DFT results

When the point defect H<sub>i</sub> in Sc<sub>2</sub>WO<sub>6</sub> (space group P4<sub>2</sub>/mnm) is calculated with r²SCAN with HSE06 band edges (remark: further charges may be stable), the no-phonon line energy for hole trapping by the defect in charge state 0 is 3.22 eV, the relaxation energy E<sub>rel</sub> (hole capture, initial charge 0) is 0.84 eV, the ⟨ħω⟩ (h⁺ capture, initial q = 0) is 90 meV, the lower-bound Huang-Rhys factor for capture of a hole by the defect with charge 0 is 9.4, the classical hole capture barrier (q = 0) is 1.67 eV and the PL peak position for radiative hole capture by the 0 charge state is 2.38 eV.